Simulation summary

compound; space group; theory; result
Se2SrTe; P1, No. 1; r2SCAN+rVV10; "cell volume V 237.2 Å³; number of atoms in the cell 8"
BeSiTi; P6_3/mmc, No. 194; DFT-r2SCAN; "conventional cell volume 75.42 Å³; number of atoms in the cell 6"
AlN2Sc; P4/nmm, No. 129; DFT-r2SCAN; "conventional cell volume 80.12 Å³; number of formula units Z 2; volume per atom 10.02 Å³"
As2Ga7P2Sb3; R3m, No. 160; PET-OMat-S (machine-learned potential); "unit-cell volume (hexagonal axes) 1073 Å³; number of formula units Z 3"
MgSe2TeZn2; Imm2, No. 44; DFT-r2SCAN; "volume of the unit cell 310.6 Å³; number of formula units Z 2; volume per atom 25.89 Å³"
Ag3Cu; P4/mmm, No. 123; DFT-r2SCAN; "volume of the conventional unit cell 63.38 Å³; number of atoms in the cell 4"
Pb3Pt2Se2Te3; R3m, No. 160; SG4; unit-cell volume (hexagonal axes, 30 atoms) 764.8 Å³
bcc aluminum; -; DFT-PBE; "unit cell volume (2 atoms) 33.68 Å³; volume per atom 16.84 Å³"
Ba4GeO3; Cmcm, No. 63; DFT-r2SCAN; "unit cell volume 768.0 Å³; number of formula units Z 4"
Pb2TiSnO6; Pmm2; DFT-PBE; conventional cell volume (Z = 1) 138.1 Å³
CoNiSi; Pnma, No. 62; r2SCAN+rVV10; cell volume V (Z = 4) 124.7 Å³
CsPbI3; Cmcm; DFT-PBEsol; volume of the unit cell (Z = 4) 886.9 Å³
AuCl2K; P6_3/mmc, No. 194; DFT-r2SCAN; "cell volume V 301.4 Å³; number of formula units Z 2"
Au2Si2U; I4/mmm, No. 139; SevenNet-l3i5 (machine-learned potential); unit-cell volume (Z = 2) 186.3 Å³
C15 Laves phase TaV2; -; PET-OMAD-S (machine-learned potential); unit cell volume (Z = 8) 350.1 Å³
O24RhTa9; P1, No. 1; r2SCAN+rVV10; conventional cell volume (Z = 1) 397.8 Å³